{"compound": "ZnWO4", "space_group": "P2/c", "system": "at 600 K", "method": "r²SCAN", "median free path (heat carriers) [nm]": 4.1, "median speed (heat carriers) [km/s]": 2.6, "median lifetime (heat carriers) [ps]": 1.8}
{"compound": "Ca4La3YZn4", "space_group": "Cm", "method": "optB88-vdW", "remark": "doubtful: it includes the strain energy of another functional's geometry", "formation energy [eV per atom]": -0.22}
{"compound": "C11H11N3S2", "space_group": "P-1", "method": "r²SCAN+rVV10", "electron mass (at 13° from the normal to the bc plane) [m_e]": 1.6, "electron mass (at 4° from b) [m_e]": 5.1, "electron mass (at 2° from the normal to the ab plane) [m_e]": 23}
{"compound": "ScAsTe", "space_group": "P4/nmm", "method": "r²SCAN", "bulk modulus [GPa]": 70}
{"compound": "Na4P2S6", "space_group": "C2/m", "system": "holes", "method": "HSE06 + spin-orbit coupling", "highest power factor over relaxation time (300 K) [×10¹⁰ W/(m K² s)]": 10, "highest power factor over relaxation time (600 K) [×10¹⁰ W/(m K² s)]": 20, "highest power factor over relaxation time (900 K) [×10¹⁰ W/(m K² s)]": 26}
{"compound": "KMgNiCl6", "space_group": "C2", "method": "r²SCAN+U+rVV10 shifted to the HSE06 gap", "refractive index at 589 nm (along b)": 1.02, "refractive index at 589 nm (at 39° from a)": 1.25, "refractive index at 589 nm (at 36° from c)": 1.68}
{"compound": "KZn4P3", "space_group": "R-3m", "method": "MACE-MPA-0 (machine-learned potential)", "bulk modulus [GPa]": 45}
{"compound": "Na2BeB2O5", "space_group": "C2/c", "system": "Ce on Na's site", "method": "DD-RSH-CAM", "transition level above valence band (0/-1) [eV]": 8.59, "transition level below conduction band (0/-1) [eV]": 1.05, "transition level above valence band (-1/-2) [eV]": 8.75, "transition level below conduction band (-1/-2) [eV]": 0.89}
{"compound": "NdZnIn", "space_group": "P63/mmc", "method": "r²SCAN", "interband ε2 (3 eV)": 14, "interband ε2 (5 eV)": 7.7}
{"compound": "Ag2Al2Se3S", "space_group": "C2", "system": "at 300 K", "method": "r²SCAN", "frequency below which heat is carried in 100 nm grains (50%) [cm-1]": 41, "frequency below which heat is carried in 100 nm grains (90%) [cm-1]": 349}
{"compound": "Sc5PtCu2", "space_group": "I4/mcm", "method": "r²SCAN", "states at the Fermi level per eV per atom of its element (Sc 3d)": 1.27, "states at the Fermi level per eV per atom of its element (Pt 5d)": 0.20, "states at the Fermi level per eV per atom of its element (Cu 3d)": 0.10}
{"compound": "Fe2Co13", "space_group": "P-1", "method": "r²SCAN", "elastic constant (C11) [GPa]": 368, "elastic constant (C12) [GPa]": 128, "elastic constant (C13) [GPa]": 133, "elastic constant (C22) [GPa]": 324, "elastic constant (C23) [GPa]": 170, "elastic constant (C33) [GPa]": 297}